DFT results

Calculations on rhodium(VI) fluoride (Pnma, orthorhombic) with r²SCAN+rVV10 yield a nearest-neighbour bond length d(Rh–F) of 1.83 Å.

Calculations on MoPt2 (Immm, orthorhombic) with r²SCAN+SOC yield a N(E) within ~0.2 eV of E_F of 0.606 states/eV per atom and an average band velocity magnitude at E_F of 5.076 10⁵ m/s.

With r²SCAN+rVV10 with HSE06 band edges, we obtain for a tellurium interstitial in PtTeSe4 (C2/m, monoclinic) (at the allowed chemical potentials that minimize its formation energy) (remark: further charges may be stable) a ΔH_f (E_F = E_VBM + E_g/2) of 1.77 eV.

With r2SCAN, we obtain for LiMg2Ag (Fm-3m) a phonon-limited resistivity at 300 K along the most conductive direction (r2SCAN) of 4.75 μΩ cm, a resistivity anisotropy ρ_max/ρ_min (r2SCAN) of 1.00, a ρ_ph(77 K) from Ziman's formula with r2SCAN of 0.65 μΩ cm, a phonon-limited temperature coefficient of resistivity α (300 K) of 0.380 % per K, a r2SCAN Drude scattering time τ at 300 K of 17.4 fs and a ħω_p (r²SCAN) of 7.68 eV.

Calculations on Li8Al (I4/mmm, tetragonal) (using the Ag8Al cell parameters) with PBEsol yield a lowest optical phonon frequency at Γ (imaginary shown as negative) of 193.8 cm-1.

Calculations on Rb2WO2F4 (C2/m, monoclinic) with HSE06 yield a calculated energy gap of 4.3 eV.

With r²SCAN+rVV10 and r²SCAN, we obtain for AgInSnSe4 (I-4, tetragonal) a max. thickness-shear k² of 2.0 %, a maximum effective transverse piezoelectric stress constant of a clamped thin film of 0.22 C/m² and a largest piezoelectric energy harvesting (PEH) figure of merit of 0.45 GPa.

Calculations on Na2TiF5 (P21/c, monoclinic) with r²SCAN+U yield an onset of opposite-spin states below the top of the valence band of 4.24 eV and a width of the fully spin-polarized energy window above the CBM of 0.63 eV.